Simulation summary

Q: What does r2SCAN give for Cu3TaSe3S (space group R3m)?
A: The Kurtz–Perry effective second-harmonic generation coefficient d_KP is 7.47 pm/V, the maximum second-order NLO coefficient d for co-polarized fundamental and SH waves is 10.2 pm/V and the Miller coefficient is 0.047 pm/V.